Simulation summary

| compound | symmetry | functional | remark | net magnetic moment [μB/formula unit] |
|---|---|---|---|---|
| Ag₂CoSiTe₄ | I4̄2m | vdW-DF-cx | another spin order may be lower | 2.85 |
| MnPd₂ | Fmmm | PBEsol | - | 0.00 |
| KOsAs | P4/nmm | r2SCAN | - | 0.00 |
| BiScS₃ | R3m | r2SCAN | - | 0.00 |
| TlI₇ | P4/mbm | r2SCAN+rVV10 | - | 0.00 |
| Fe₂PdPt | I4̄m2 | PBEsol+SOC | another spin order may be lower | 6.57 |
| Ca2Ni3RhP4 | P-4m2 | r2SCAN | - | 0.00 |
| Nd₂Zn₄Sb₂As₃ | R3̄m | r2SCAN | 4f moments left out | 0.00 |
| NaHf₃Te₆ | P3̄m1 | rev-vdW-DF2 | - | 0.00 |
| SnSb₂Te₄ | R3̄m | vdW-DF-cx | - | 0.00 |
| Y3Fe5O12 | Ia-3d | rev-vdW-DF2 | - | 5.0 |
| RuTa₃S₈ | Imm2 | r2SCAN+rVV10 | - | 0.00 |
| AgCd2(PO4)2 | I4cm | r2SCAN | - | 0.00 |
| Cr₈Fe₃Ge₃Si₂ | Pm3̄m | PBE | another spin order may be lower | 3.15 |
| VSnSe₂Te₂ | P2/m | rVV10 | not the ground state | 0.91 |
| Y₃FeGa₅ | P6̄2m | HSE06 | another spin order may be lower | 3.05 |
| Mn₃Ru₃In₂C₂ | P4mm | LDA | another spin order may be lower | 6.10 |
| NiPd₂Zn | Fm3̄m | HISS | other calculations of this phase find no net moment | 0.99 |
| RuZrVN₂ | R3m | LDA | another spin order may be lower | 1.16 |
| Y₃Fe₂Si₃ | Cmcm | r2SCAN | - | 0.00 |
| PdPtSi | P-62m | r2SCAN | - | 0.00 |
| Ca₃SiSe₅ | P1̄ | r2SCAN | - | 0.00 |
| CsVTe₂ | C2/c | r2SCAN+rVV10 | - | 2.0 |
| TiCr₂H₄ | I4/mmm | r2SCAN | - | 0.00 |
| BaZn | Cmcm | PBE | - | 0.00 |
| Co₉Ni₃Zn₂P₇ | P6̄ | PBE | - | 0.00 |
| Be₂SnGeP₄ | I4̄ | r2SCAN+rVV10 | - | 0.00 |
| HgBe₄Te₅ | I4̄ | r2SCAN+rVV10 | - | 0.00 |
| Ga₃TiN₄ | Pm3̄m | r2SCAN | the magnetic order is undecided | 0.76 |
| TiMo₂ReS₈ | P3m1 | r2SCAN | another spin order may be lower | 0.78 |
| KErS₂ | P6₃/mmc | PBEsol | another spin order may be lower | 3.0 |
| Rb4MnNi2O6 | C2/m | PBE+U | another spin order may be lower | 6.99 |